DFT results

When hexagonal strontium cobaltite (No. 194) is calculated with r2SCAN+U, the mean spins with what they induce (Co) is 1 μB. We ran r2SCAN+rVV10 on the tetragonal Ga2AsP (100) [zincblende (110)]/cubic AlP (110) heterojunction (remark: not checked against measurements) and found that its valence offset (film less substrate) is 0.93 eV and its conduction offset (film less substrate) is 0.44 eV. We ran hybrid DFT (HSE06) on Al on Ti's site next to N on O's site in anatase TiO2 (I41/amd) and found that its binding energy (positive if they attract) (Al_Ti(-1) + N_O(+5) → Al_Ti–N_O(+4)) is 0.96 eV, its binding energy (positive if they attract) (Al_Ti(-1) + N_O(+2) → Al_Ti–N_O(+1)) is 0.68 eV and its binding energy (positive if they attract) (Al_Ti(-1) + N_O(-1) → Al_Ti–N_O(-2)) is -0.34 eV. When CB electrons in tetragonal MgHg2Cd2Se5 (No. 119) is calculated with HSE06 with spin–orbit coupling, the Seebeck coefficient at 300 K (doping 1e+18 per cm³) is -202 μV/K and the Seebeck coefficient at 300 K (doping 1e+19 per cm³) is -67 μV/K. When a (0 1 1)-oriented orthorhombic SrAg2SiSe4 surface (No. 23) (terminated by a half layer of Sr over Se) is calculated with r2SCAN+rVV10, the outer atoms move out from slab middle (Sr) is -0.66 Å. We ran r2SCAN+rVV10 on tetragonal ZnSiSb2 (No. 122) (calculated at 300 K) and found that its frequency below which heat is carried (50%) is 35 cm-1 and its frequency below which heat is carried (90%) is 85 cm-1. When BaIn4Te7 (Pmn21) is calculated with r2SCAN+rVV10 shifted to the HSE06 gap, the calculated onset above band gap is 0.19 eV, the onset of direct absorption at 10 per μm is 2.37 eV, the direct absorption at 589 nm is 6.2 per μm and the efficiency of an ideal solar cell 0.5 μm thick by direct absorption is 24.1 %. When triclinic CaFeV(P2O7)2 (No. 1) is calculated with r2SCAN+U, the elastic constant (C11) is 141 GPa, the elastic constant (C12) is 45.5 GPa, the elastic constant (C13) is 32.0 GPa, the elastic constant (C22) is 155 GPa, the elastic constant (C23) is 46.0 GPa and the elastic constant (C33) is 86.3 GPa. When La2Pt4Al3 (Cmce) is calculated with linear response in r2SCAN, the electron-phonon coupling λ is 0.66. We ran SCAN+rVV10 on YVO4 (I41/amd) (+1% biaxial strain in the (100) plane) and found that its hole mass (harmonic mean over directions) is 4.269 m_e. When Mg substituting for Ga (Mg(Ga)) in orthorhombic perovskite lanthanum gallate is calculated with r2SCAN with HSE06 band edges, the unpaired electrons (charge +1) is 0.00, the unpaired electrons (charge 0) is 1 and the unpaired electrons (charge -1) is 0.00. When trigonal SrScZn2Ga2 (No. 164) is calculated with DFT (r2SCAN), the width of hyperbolic range is 0.00 eV and the mean interband ε2 from 800 to 2500 nm is 16. When monoclinic La3Ge3Br2 (No. 12) is calculated with r2SCAN+rVV10, the states at the Fermi level is 0.27 per eV per atom. When MgHg2ZnSe4 (R3m) (+0.8% uniaxial strain along [0001]) is calculated with SevenNet-0 (machine-learned potential), the lowest optical phonon at the zone centre (negative if imaginary) is 22.26 cm⁻¹. We ran DFT (r2SCAN) on Mg2CdS3 (Fdd2) and found that its shear modulus is 20 GPa and its Young's modulus is 53 GPa. We ran PBE0 on the N-vacancy pair (N(O)–V(Al)) in sapphire (aluminium oxide) (remark: N_O–v_Al(-4) may not be converged; N_O–v_Al can rearrange into a lower defect; v_Al can rearrange into a lower defect) and found that its binding energy (positive if they attract) (N_O(-1) + v_Al(-3) → N_O–v_Al(-4)) is -1.21 eV. We ran DFT (r2SCAN) on rhombohedral bismuth scandate (No. 161) and found that its formation energy is -2.54 eV/atom. We ran r2SCAN+rVV10 on rhombohedral platinum(IV) sulfide (No. 166) (calculated at 600 K) and found that its lattice thermal conductivity is 47 W/(m K), its isotopically pure lattice thermal conductivity is 48 W/(m K), its lattice thermal conductivity in 100 nm grains is 20 W/(m K), its lattice thermal diffusivity is 23 mm²/s, its isochoric heat capacity is 2.02 MJ/(m³ K) and its heat capacity weighted anharmonic linewidth percent of frequency is 0.63. We ran DFT (r2SCAN) on tetragonal PrMnSi (No. 129) and found that its mean Bader basin volume (Pr) is 24.0 Å³, its mean Bader basin volume (Mn) is 14.2 Å³ and its mean Bader basin volume (Si) is 26.0 Å³. Experimentally, LaCo5 (CaCu5 type, P6/mmm) has a saturation magnetisation of 0.91 T (298 K). Experimentally, LaCo5 (P6/mmm) has a magnetic anisotropy constant of 6.3 MJ/m³ (298 K). We ran r2SCAN with spin–orbit coupling on orthorhombic LaCo5 (No. 74) and found that its magnetic anisotropy constant is 1.40 MJ/m³, its magnetic anisotropy energy is 0.15 meV per magnetic atom, its magnetic anisotropy field is 3.4 T, its magnetic hardness parameter is 1.30, its bound on the energy product is 208 kJ/m³ and its spin magnetisation is 1.02 T. We ran r2SCAN+rVV10 on hexagonal Tb6FeBi2 (No. 189) and found that its mean Bader basin volume (Tb) is 22.8 Å³, its mean Bader basin volume (Fe) is 32.0 Å³ and its mean Bader basin volume (Bi) is 41.1 Å³. When orthorhombic CeBeH5 (No. 44) is calculated with hybrid DFT (HSE06), the calculated band gap is 0.00 eV. We ran r2SCAN with HSE06 band edges on Li on Ca's site in CaTi2O5 (Pbam) (remark: further charges may be stable) and found that its transition level above valence band (+3/0) is 0.82 eV, its transition level below conduction band (+3/0) is 3.47 eV, its transition level above valence band (0/-1) is 1.09 eV and its transition level below conduction band (0/-1) is 3.20 eV. When rhombohedral Tm6ReO12 (No. 148) is calculated with DFT (r2SCAN), the mean on site force constant (Tm) is 257 N/m, the mean on site force constant (Re) is 597 N/m and the mean on site force constant (O) is 198 N/m. When wurtz-stannite Li2CdSnS4 is calculated with hybrid DFT (HSE06), the magnetic moment is 0.00 μB/atom. We ran r2SCAN+rVV10 on orthorhombic Ga4Te3 (No. 58) and found that its energy above hull is 85 meV/atom, its cohesive energy is 3.08 eV/atom, its density is 5.95 g/cm³ and its formation energy with spin-orbit coupling is -0.266 eV/atom. When rhombohedral NpSe2I12 (No. 166) is calculated with r2SCAN+rVV10, the site moments (Np) is 3.17 μB. We ran DFT (r2SCAN) on Ba3ZnPtO6 (R-3c) and found that its electron Frohlich coupling is 7.19, its hole Frohlich coupling is 4.52, its hole polaron binding is 213 meV and its mean longitudinal polar phonon is 44 meV. We ran DFT (PBEsol) on PrCuO3 (R-3c) (+2.25% shear strain between [11-20] and [0001]) and found that its density of states within about 0.2 eV of the Fermi level is 1.584 states/eV per atom, its spin polarisation near the Fermi level is 75.12 %, its largest spin moment on one atom is 1.503 μB, its energy relative to the unstrained cell is 0.962 meV/atom and its shear stress is 1.233 GPa. When a (0 1 0)-oriented orthorhombic samarium cobalt oxide surface (No. 62) (terminated by a half layer of Co over O, from the bulk band edges) is calculated with hybrid DFT (HSE06) (remark: 4f levels left out), the surface electron affinity is 3.95 eV. We ran r2SCAN shifted to the HSE06 gap on orthorhombic tantalum dioxyfluoride (No. 74) and found that its onset of direct absorption at 1 per μm is 4.26 eV, its calculated onset above band gap is 0.17 eV, its onset of direct absorption at 10 per μm is 4.83 eV, its direct absorption at 589 nm is 0.00 per μm and its efficiency of an ideal solar cell 0.5 μm thick by direct absorption is 0.0 %. When a (2 1 0)-oriented orthorhombic Be2PoTe surface (No. 33) is calculated with r2SCAN+rVV10, the surface energy is 0.48 J/m2.